First-principles data

Q: What does MACE-MPA-0+D3(BJ) (machine-learned potential) give for indium phosphate (InPO₄) [Cmmm]?
A: The maximum zone-centre vibrational frequency of the computational cell is 815.3 cm^-1.

Q: What does r2SCAN+D3(BJ) give for AlInTe₃ [C2/m]?
A: The maximum zone-centre vibrational frequency of the computational cell is 333.9 cm^-1.